DFT results

Ba0.5Ca0.5WO4 (space group C2/c), random alloy
functional: HSE06
Ec(k) − E_VBM at zone-boundary k = (0, 0, 1): 6.11 eV
conduction band edge near k = (0.4, 0.37, 1) relative to the VBM: 6.19 eV
conduction band edge near k = (0.3, 0.06, 1) relative to the VBM: 6.27 eV

Ge0.625Pb0.375Se (space group Pnma), random solid solution
functional: HSE06
conduction band edge near k = (0, 0.31, 0.23) relative to the VBM: 1.54 eV
Ec(k) − E_VBM at zone-boundary k = (0, 0.5, 0): 1.73 eV

Hf0.9Zr0.1S3 (space group P21/m), random alloy
functional: HSE06
bandgap to the zone-center conduction band edge: 1.99 eV
Ec(k) − E_VBM at zone-boundary k = (0.5, 0, 0): 2.33 eV
Ec(k) − E_VBM at zone-boundary k = (0.5, 0, −0.5): 2.37 eV